Computed values

yttrium copper tungsten oxide (YCuW2O8) [P2/c, monoclinic] by DFT (r2SCAN) → nearest neighbours (W–O) 1.79 Å, nearest neighbours (Cu–O) 2.03 Å, nearest neighbours (Y–O) 2.22 Å
LiLa4AgO8 [Cmmm] by DFT (r2SCAN) → hole mass (along a) 1.9 m_e, hole mass (along c) 2.0 m_e, hole mass (along b) 3.1 m_e